Computed values

When manganese (Mn) (space group Cmcm, orthorhombic) is calculated with r2SCAN meta-GGA, the E above hull is 0.0 meV per atom, the cohesive energy (E_coh) is 3.23 eV/atom, the total density of states (TDOS) at E_F is 0.72 per eV per atom, the bare electronic specific heat coefficient γ is 1.70 mJ/(mol K²) and the mass per unit volume is 6.21 g/cc. Experimentally, Mn (I-43m) has a cohesive energy of 279 kJ/mol, or 2.89 eV per atom (enthalpy of atomisation) and a Sommerfeld coefficient of 14 mJ/(mol K²) (low-temperature calorimetry). Experimentally, Mn (phase not stated) has a density of 7.4 g/cm³ (293 K, one allotrope, not named).

We ran r2SCAN meta-GGA on Zn₁₃In (space group Fm-3c, cubic) and found that its E above hull is 6 meV per atom, its cohesive energy (E_coh) is 1.53 eV/atom, its total density of states (TDOS) at E_F is 0.18 per eV per atom, its bare electronic specific heat coefficient γ is 6.0 mJ/(mol K²) and its mass per unit volume is 7.21 g/cc.

We ran r2SCAN meta-GGA on niobium monosulfide (NbS) (space group I4₁md, tetragonal) and found that its E above hull is 71 meV per atom, its cohesive energy (E_coh) is 5.77 eV/atom, its total density of states (TDOS) at E_F is 0.52 per eV per atom, its bare electronic specific heat coefficient γ is 2.48 mJ/(mol K²) and its mass per unit volume is 6.64 g/cc.

We ran PBEsol+DMFT on RuCo₂PdNi₄ (space group Pmmm, orthorhombic) and found that its coefficient of the T-linear term in the electronic heat capacity is 78.128 mJ/(mol K²).